DFT results

orthorhombic BiCrO3 / r2SCAN+U / unit cell volume 233.2 Å³ / number of atoms in the cell 20 / volume per atom 11.66 Å³
TiRhCu intermetallic (Cmcm, orthorhombic) / r²SCAN / unit cell volume 164.9 Å³ / number of formula units Z 4